Q: What does LDA give for V4C3N [Pm-3m, no. 221]?
A: The unit cell volume is 67.75 Å³ and the number of atoms in the cell is 8.

Task: estimate the r2SCAN result for CdZn2S3 [Cc].
Answer: unit cell volume 511.9 Å³ and number of atoms in the cell 24

Task: estimate the PBE result for ZrTi3O8 [C222, no. 21].
Answer: unit cell volume 297.3 Å³, number of formula units Z 2 and volume per atom 12.39 Å³

Task: estimate the PBEsol result for Y6MnAs2 [P-62m, no. 189].
Answer: volume of the conventional unit cell 215.8 Å³ and number of formula units Z 1